{"compound": "BeB2C2", "space_group": "Pmmn", "system": "(010) surface, ending in Be over B4C4", "method": "r²SCAN", "mean tensile surface stress (τ11 + τ22)/2 [N/m]": -0.4}
{"compound": "Li2Pt", "space_group": "P6/mmm", "system": "(10-10)-oriented surface, Li-terminated, with Pt beneath", "method": "r²SCAN", "mean tensile surface stress (τ11 + τ22)/2 [N/m]": 1.5}
{"compound": "Bi5SeY6", "space_group": "C2/m", "system": "(131)-oriented surface, Bi5SeY6-terminated, with Bi5SeY6 beneath", "method": "r²SCAN+rVV10", "mean tensile surface stress (τ11 + τ22)/2 [N/m]": 1.3}
{"compound": "Li2Sn5", "space_group": "P4/mbm", "system": "(110) surface, ending in 2 Sn over Li", "method": "r²SCAN", "mean tensile surface stress (τ11 + τ22)/2 [N/m]": 0.7}
{"compound": "CrO4Sn", "space_group": "Cmmm", "system": "(100)-oriented surface, O-terminated, with CrSnO2 beneath", "method": "r²SCAN", "mean tensile surface stress (τ11 + τ22)/2 [N/m]": 1.0}
{"compound": "Ni3S2", "space_group": "R32", "system": "(01-12)-oriented surface, terminated by a half-occupied layer of S, with Ni beneath", "method": "r²SCAN", "mean tensile surface stress (τ11 + τ22)/2 [N/m]": 0.5}
{"compound": "BaPt4Si4", "space_group": "I4/m", "system": "(310) surface, ending in Si over Pt", "method": "r²SCAN", "mean tensile surface stress (τ11 + τ22)/2 [N/m]": 1.5}
{"compound": "rock-salt AsLa", "system": "(110)-oriented surface, AsLa-terminated, with AsLa beneath", "method": "r²SCAN+rVV10", "mean tensile surface stress (τ11 + τ22)/2 [N/m]": 0.9}
{"compound": "PtBi2", "space_group": "Pbca", "system": "(001) surface, ending in Bi over Pt", "method": "r²SCAN+rVV10", "mean tensile surface stress (τ11 + τ22)/2 [N/m]": -0.6}
{"compound": "Ag5CaY4", "space_group": "P4/mmm", "system": "(001)-oriented surface, terminated by a half-occupied layer of Ca, with Ag beneath", "method": "r²SCAN", "mean tensile surface stress (τ11 + τ22)/2 [N/m]": 0.5}
{"compound": "CaHf2Rh3", "space_group": "P4/mmm", "system": "(101)-oriented surface, Hf-terminated, with Rh beneath", "method": "r²SCAN", "mean tensile surface stress (τ11 + τ22)/2 [N/m]": 0.8}
{"compound": "BBe2F2O3Tl", "space_group": "R32", "system": "(0001)-oriented surface, terminated by a half-occupied layer of Tl, with F beneath", "method": "r²SCAN", "mean tensile surface stress (τ11 + τ22)/2 [N/m]": 0.3}
{"compound": "Cd2SeTe", "space_group": "I-42d", "system": "(001)-oriented surface, terminated by a half-occupied layer of Cd, with TeSe beneath", "method": "r²SCAN+rVV10", "mean tensile surface stress (τ11 + τ22)/2 [N/m]": 0.1}
{"compound": "CS2Y4", "space_group": "Cmmm", "system": "(010)-oriented surface, terminated by a half-occupied layer of Y2C, with Y beneath", "method": "r²SCAN", "mean tensile surface stress (τ11 + τ22)/2 [N/m]": 0.5}
{"compound": "BiTi2", "space_group": "I4/mmm", "system": "(101)-oriented surface, terminated by a half-occupied layer of Ti, with Bi beneath", "method": "r²SCAN", "mean tensile surface stress (τ11 + τ22)/2 [N/m]": 0.5}
{"compound": "S-Al2CuMg", "system": "(001)-oriented surface, terminated by a half-occupied layer of MgCu, with Al beneath", "method": "r²SCAN", "mean tensile surface stress (τ11 + τ22)/2 [N/m]": 1.4}
{"compound": "vacancy-ordered double perovskite Cs2HfI6", "system": "(111)-oriented surface, CsI3-terminated, with Hf beneath", "method": "r²SCAN+rVV10", "mean tensile surface stress (τ11 + τ22)/2 [N/m]": 0.0}
{"compound": "HgS4Zn3", "space_group": "Pmn2_1", "system": "(110)-oriented surface, S-terminated, with Zn and S beneath", "method": "r²SCAN", "mean tensile surface stress (τ11 + τ22)/2 [N/m]": 0.1}
{"compound": "MoN", "space_group": "P6_3/mmc", "system": "(10-10)-oriented surface, N-terminated, with 2 Mo beneath", "method": "r²SCAN", "mean tensile surface stress (τ11 + τ22)/2 [N/m]": 2.1}
{"compound": "IrN2Sr2", "space_group": "I4/mmm", "system": "(101)-oriented surface, Sr-terminated, with N beneath", "method": "r²SCAN", "mean tensile surface stress (τ11 + τ22)/2 [N/m]": 0.4}
{"compound": "Ni3Sc4Zn", "space_group": "P4/mmm", "system": "(101)-oriented surface, terminated by a half-occupied layer of NiZn, with 2 Sc beneath", "method": "r²SCAN", "mean tensile surface stress (τ11 + τ22)/2 [N/m]": 2.1}
{"compound": "monoclinic Bi2Pd", "system": "(010)-oriented surface, terminated by a half-occupied layer of Bi2Pd, with Bi2Pd beneath", "method": "r²SCAN", "mean tensile surface stress (τ11 + τ22)/2 [N/m]": 0.7}
{"compound": "C18La11Mn3", "space_group": "R-3", "system": "(0001)-oriented surface, La-terminated, with La9Mn3C18 beneath", "method": "r²SCAN", "mean tensile surface stress (τ11 + τ22)/2 [N/m]": 1.7}
{"compound": "RuSm3", "space_group": "Pnma", "system": "(100)-oriented surface, terminated by 2 Sm, with Ru beneath", "method": "r²SCAN", "mean tensile surface stress (τ11 + τ22)/2 [N/m]": 1.5}